Calculated properties

Ta4NiSi (space group P4/mcc), wavelength: 633, thickness: 10; r2SCAN, for the best-conducting or the mean polarisation; energy of the lowest plasmon for the best-conducting or the mean polarisation 21.40 eV
BaPtSn3 (space group I4mm, tetragonal); r2SCAN, for the best-conducting or the mean polarisation; energy of the lowest plasmon for the best-conducting or the mean polarisation 11.93 eV
BaGa3Ge (space group I4mm), wavelength: 200, thickness: 10; r2SCAN, for the best-conducting or the mean polarisation; energy of the lowest plasmon for the best-conducting or the mean polarisation 12.38 eV
PdCuZn2 (space group Fm-3m), wavelength: 633, thickness: 10; PBE, for the best-conducting or the mean polarisation; energy of the lowest plasmon for the best-conducting or the mean polarisation 12.47 eV
LiMgCdIn (space group F-43m, cubic); r2SCAN, for the best-conducting or the mean polarisation (remark: above a zero of ε1 at 0.92 eV that is too damped to count); energy of the lowest plasmon for the best-conducting or the mean polarisation 10.18 eV
PdPt2In6 (space group P-3m1); r2SCAN, for the best-conducting or the mean polarisation (remark: above a zero of ε1 at 2.61 eV that is too damped to count); energy of the lowest plasmon for the best-conducting or the mean polarisation 12.77 eV
YGeTe4 (space group Cmcm); r2SCAN+D4, for the best-conducting or the mean polarisation; energy of the lowest plasmon for the best-conducting or the mean polarisation 15.82 eV
SrTl2 (space group P63/mmc); r2SCAN, for the best-conducting or the mean polarisation (remark: above a zero of ε1 at 0.38 eV that is too damped to count); energy of the lowest plasmon for the best-conducting or the mean polarisation 9.82 eV